Calculations on Li2Sn2Se3 (space group C2/m) with r2SCAN+rVV10 yield a bulk modulus of 26 GPa.
Calculations on Zn4Al (space group R-3m) with r2SCAN yield a bulk modulus of 88 GPa.
Calculations on akimotoite (MgSiO3) (space group R-3) with vdW-DF3-opt2 yield a bulk modulus of 199 GPa. Measurements on MgSiO3 (R-3) find a bulk modulus of 212 GPa (ilmenite structure, 298 K, adiabatic).
With r2SCAN, we obtain for TaMoSi2C4 (space group P3m1) a bulk modulus of 215 GPa.